orthorhombic Ti3PtB4 in Pmmm, #47
functional: PBE
cell volume (8 atoms): 82.88 Å³
volume per atom: 10.36 Å³

monoclinic Hg2Cd3 in C2/m, #12
functional: LDA
remark: doubtful: it relaxed to a cell whose proportions differ from the given one's by over 8%
cell volume: 213.5 Å³
number of formula units Z: 2
volume per atom: 21.35 Å³

rhombohedral KAu(CN)2 in R-3m, #166
functional: r²SCAN
cell volume (hexagonal axes, Z = 3): 361.3 Å³

orthorhombic ReGa3 in Cmmm, #65
functional: r²SCAN
cell volume: 145.4 Å³
number of formula units Z: 2

monoclinic Ca5La2N10 in C2/m, #12
functional: r²SCAN
cell volume: 502.2 Å³
number of formula units Z: 2

trigonal WMo2TiSe8 in P3m1, #156
functional: rVV10
cell volume (Z = 1): 260.1 Å³

orthorhombic Cr3BP in Cmcm, #63
functional: PBEsol
cell volume: 208.8 Å³
number of formula units Z: 4

tetragonal Pd5Li2Sb in I4/mmm, #139
functional: PBEsol
cell volume (16 atoms): 228.0 Å³